K₃FeSe₃ (P2₁/c) by r²SCAN+rVV10 => stiffness coefficient c11 36.9 GPa, stiffness coefficient c12 11.8 GPa, stiffness coefficient c13 18.6 GPa, stiffness coefficient c22 28.4 GPa, stiffness coefficient c23 12.0 GPa, stiffness coefficient c33 38.5 GPa
BaCu2S3 (Immm) by r2SCAN => stiffness coefficient c11 93.3 GPa, stiffness coefficient c12 74.9 GPa, stiffness coefficient c13 39.3 GPa, stiffness coefficient c22 135 GPa, stiffness coefficient c23 48.2 GPa, stiffness coefficient c33 103 GPa
Mg₅Al₇O₁₆ (P2/m) by r2SCAN => stiffness coefficient c44 123 GPa, stiffness coefficient c55 115 GPa, stiffness coefficient c66 55.6 GPa, stiffness coefficient c15 4.8 GPa, stiffness coefficient c25 -4.9 GPa, stiffness coefficient c35 -0.1 GPa
Hf2Nb2C3 (C2/m) by r2SCAN => stiffness coefficient c44 153 GPa, stiffness coefficient c55 129 GPa, stiffness coefficient c66 169 GPa, stiffness coefficient c15 36.5 GPa, stiffness coefficient c25 -9.2 GPa, stiffness coefficient c35 21.6 GPa
La2PdAuGe2 (P-6m2) by r2SCAN => stiffness coefficient c11 162 GPa, stiffness coefficient c12 94.2 GPa, stiffness coefficient c13 49.8 GPa, stiffness coefficient c33 119 GPa, stiffness coefficient c44 34.3 GPa
MoAl2 (Cmcm) by r2SCAN => stiffness coefficient c44 129 GPa, stiffness coefficient c55 186 GPa, stiffness coefficient c66 111 GPa
MnAlO₄ (I4₁md) by r²SCAN+U => stiffness coefficient c11 453 GPa, stiffness coefficient c12 65.5 GPa, stiffness coefficient c13 125 GPa, stiffness coefficient c33 462 GPa, stiffness coefficient c44 114 GPa, stiffness coefficient c66 39.3 GPa
La₅Mg₄Cu₄ (I4/m) by r2SCAN => stiffness coefficient c16 0.7 GPa